DFT results

When a silicon atom occupying an yttrium lattice site in cubic Y2O3 in No. 206 is calculated with HSE, the transition level above valence band (+2/+1) is 0.69 eV, the transition level below conduction band (+2/+1) is 4.97 eV, the transition level above valence band (+1/-1) is 4.66 eV and the transition level below conduction band (+1/-1) is 1.00 eV.
When Cs2PbSn2S4 in No. 12 is calculated with r2SCAN+rVV10, the theoretical least direct gap is 1.12 eV and the theoretical band gap with spin-orbit coupling is 0.92 eV.
When an indium vacancy defect in Ra2In2O5 in No. 46 (4b lattice site, (x, y, z) = (0.25, 0.56, 0.02), growth limit where this defect forms most easily) is calculated with r2SCAN with HSE06 band edges (remark: further charges may be stable), the formation energy with Fermi level in mid gap is 2.72 eV.
When β-Al0.75Ga1.25O3/β-Al0.5In0.25Ga1.25O3 on β-Ga2O3(010) is calculated with a dielectric-dependent hybrid + spin-orbit coupling (remark: this method failed a lab check: barrier for holes), the hole barrier from the first layer into the second is -0.067 eV.